Simulation summary

Crystal & Symmetry & Case & Theory & Remark & Result \\
\hline
Mg2TeSe & P3m1 & at 300 K & r2SCAN+rVV10 & - & a-axis lattice thermal conductivity 12 W/m·K; b-axis lattice thermal conductivity 12 W/m·K; κ_lat (c axis) 10 W/m·K \\
sodium gold barium telluride (NaAuBaTe₂) & P2/c, no. 13 & - & HSE06 & - & theoretical energy band gap 2.52 eV \\
Ba₂BO₃Br & P3̄m1, no. 164 & evaluated at temperature T = 300 K & r2SCAN & - & cubic-to-harmonic force ratio in percent at classical thermal displacements 15; percentage contribution of four-phonon processes to the scattering of heat-carrying phonons 10; 100 × κC/(κP + κC) 8 \\
sodium chloride (100)/calcium monophosphide (101̄0) stack & - & - & r2SCAN+rVV10 with HSE06 band edges & - & Ev(film) - Ev(substrate) -5.16 eV; Ec(film) - Ec(substrate) 0.497 eV \\
Hf5NbSi4 & P4/m & - & r2SCAN & - & resistivity–mean free path product along the worst axis 16.1 ×10⁻¹⁶ Ω m² \\
rhombohedral perovskite-structured lanthanum aluminate (101̄4)–platinum(001) interface & - & - & r2SCAN+rVV10 & this method failed a lab check: a work of adhesion's change between two substrates & work of separation (WoS) 1.63 J/m2; work of adhesion (capped at twice the metal surface energy) 1.63 J/m2; wetting angle θ 110 ° \\
Zr2SnC MAX phase & P63/mmc & - & revPBE & - & bulk elastic modulus 123 GPa \\
TlCuHgSe2 & P2/c & - & r2SCAN+rVV10 & - & energy above hull (E_hull) 86 meV atom⁻¹; E_coh per atom 2.75 eV per atom; density ρ 7.92 g/cm3; ΔHf (incl. SOC) -0.196 eV per atom \\
Sn₂Ge₂S₃Se & Cm, no. 8 & biaxial ε∥ = -2%, (001) plane & r2SCAN & doubtful: it relaxed to a cell whose proportions differ from the given one's by over 8% & softest optical mode frequency at q = 0 (negative if unstable) 58.08 cm^-1 \\
SrNb₄O₆(001)/tungsten carbide (101̄0), coincidence cell 2 & - & - & r2SCAN+rVV10 & - & work of interfacial separation 1.73 J/m2; shortest film–substrate distance 2.25 Å; ΔΦ (film relative to the substrate) -2.22 eV \\
Sn4GeS4Se6 & P3m1 & - & HSE06+D3 & - & average electron effective mass 0.52 mₑ \\
magnesium mercury beryllium telluride (MgHgBe₂Te₄) & P3m1, no. 156 & - & PET-MAD-S 1.6 (machine-learned potential) & - & mean atomic volume 28.4 Å³/atom \\
Ni-Au-Pb compound Ni₂AuPb & Fm3̄m, no. 225 & - & PBEsol & - & bulk elastic modulus 151 GPa \\
a-Ta₂O₅-ZrO₂ (molar ratio 38.9:61.1) & - & - & r2SCAN with HSE06's shift & a learned potential made the glass & theoretical band gap energy by the Tauc method 4.696 eV; n at 633 nm 2.189 \\
Zr₄CN & Cmmm, no. 65 & biaxial ε∥ = +1%, (010) plane & PET-OMAD-S (machine-learned potential) & - & softest optical mode frequency at q = 0 (negative if unstable) 47.59 cm^-1 \\
hafnium titanium nickel germanide (HfTiNi₂Ge₄) & P4mm, no. 99 & - & r2SCAN & - & Vzz(Hf) -3.30 ×10²¹ V/m²; electric field gradient asymmetry η at the hafnium nucleus 0.00; magnitude of the Hf quadrupole coupling constant 269 MHz; maximum hafnium nuclear quadrupole resonance (NQR) frequency 57.5 MHz; Vzz(Ti) -1.59 ×10²¹ V/m²; electric field gradient asymmetry η at the titanium nucleus 0.00 \\
Li2GeVO5 & P4/nmm & - & r2SCAN+U & - & mean local plus induced spin moment per V atom 1 μ_B \\
PuNi3 & Pm-3m & - & r2SCAN & doubtful & bulk elastic modulus 137 GPa \\
barium magnesium antimonide (Ba₃Mg₂Sb₄) & C2/m, no. 12 & evaluated at temperature T = 300 K & r2SCAN+rVV10 & - & wavenumber below which modes carry 50% of the heat in a polycrystal with 100 nm grains 49 cm^-1; wavenumber below which modes carry 90% of the heat in a polycrystal with 100 nm grains 87 cm^-1 \\
La₆PAs₅ & C2/m, no. 12 & (010) surface plane, 19.4 Å thin film & PBEsol & - & vacuum work function 3.45 eV \\
lithium oxide (Li₂O) & Fm3̄m, no. 225 & -4.5% biaxial (110) strain at constant perpendicular cell length & rigid-ion Morse (force field) & - & strain energy 35.14 meV atom⁻¹; mean in-plane normal stress in the tension-positive convention -17.04 GPa \\
titanium vanadium sulfide (Ti₄VS₈) & C2/m, no. 12 & - & r2SCAN & - & average partial charge on titanium by Bader partitioning 1.77 e; average partial charge on vanadium by Bader partitioning 1.41 e; average partial charge on sulfur by Bader partitioning -1.06 e \\
BAs & P6₃mc, no. 186 & (112̄0) surface plane & r2SCAN & - & surface ionization potential (IP) 5.34 eV \\
magnesium indium phosphide (MgIn₂P₂) & P6₃/mmc, no. 194 & (101̄0) surface plane, 10.2 Å thin film & PBEsol & - & specific surface energy 1.17 J/m2 \\
Cd-Ga compound CdGa₂ & I4/mmm, no. 139 & - & PET-OMat-S (machine-learned potential) & - & mean atomic volume 20.6 Å³/atom \\
strontium gallium oxide (Sr₃Ga₂O₆) & I4/mmm, no. 139 & - & r2SCANh & - & magnetic moment per atom 0.00 μ_B/atom \\
Ti5NbTa2C6 & Amm2 & - & PET-OMAD-S (machine-learned potential) & - & polycrystalline shear modulus in the Voigt-Reuss-Hill approximation 129.1 GPa; Young's modulus E in the Hill approximation 324.6 GPa; maximum phonon frequency at Γ (simulation cell) 699.4 cm^-1; ΔH_mix relative to Ti₃TaC₃ (Cmcm) and Nb₃TaC₃ (Cmcm) -9.828 meV atom⁻¹; Hill-averaged Poisson ratio 0.257; longitudinal acoustic velocity (polycrystalline average) 7.087 km/s \\
copper zirconium fluoride (CuZrF₆) & I4/m, no. 87 & - & r2SCAN+D3(BJ) & doubtful & average electron effective mass 1.63 mₑ \\
thallium lanthanum tin chloride (TlLaSnCl₆) & P3̄1c, no. 163 & - & r2SCAN+rVV10 & - & average Bader volume per Tl atom 33.2 Å3; average Bader volume per La atom 21.1 Å3; average Bader volume per Sn atom 22.3 Å3; average Bader volume per Cl atom 36.0 Å3 \\
PtSi3 on amorphous HfO2 & - & - & r2SCAN & a learned potential made the glass; this method failed a lab check: effective work function on HfO₂ & effective metal work function 3.80 eV \\
platinum silicide (100) on top of lead fluorobromide (001) & - & - & r2SCAN+rVV10 with HSE06 band edges & this method failed a lab check: a barrier's change between two metals on one substrate & p-type barrier height 2.37 eV \\
4H-SiC & P6₃mc, no. 186 & pair made of an interstitial F atom and a C interstitial (Fᵢ–Cᵢ) & HSE06 & the host may rearrange around C_i–F_i(+1); the host may rearrange around C_i–F_i(0) & E(+1/0) - E_VBM 1.75 eV; E_CBM - E(+1/0) 1.39 eV \\